Crystal	Symmetry	Functional	Result
Cs2ThBr6	Fm-3m	r²SCAN+rVV10	mean Bader basin volume (Cs) 39.9 Å³; mean Bader basin volume (Th) 20.7 Å³; mean Bader basin volume (Br) 40.4 Å³
ordered Ga0.875Al0.125Sb	F-43m, cubic	r²SCAN+rVV10 shifted to the HSE06 gap	direct absorption at 589 nm 11 per μm; efficiency of an ideal solar cell 0.5 μm thick by direct absorption 27.7 %